non-crystalline Zn0.6Sn0.4O1.4 by r²SCAN+rVV10 (remark: a learned potential made the glass) -> vibrational specific heat (harmonic, T = 100 K) 0.195 J/g·K, vibrational specific heat (harmonic, T = 150 K) 0.281 J/g·K, vibrational specific heat (harmonic, T = 200 K) 0.347 J/g·K, vibrational specific heat (harmonic, T = 250 K) 0.395 J/g·K, vibrational specific heat (harmonic, T = 300 K) 0.429 J/g·K, vibrational specific heat (harmonic, T = 400 K) 0.473 J/g·K
LiIn2Br3 in Pnma by r²SCAN+rVV10 -> average Li Bader charge 0.89 e, average In Bader charge 0.73 e, average Br Bader charge -0.78 e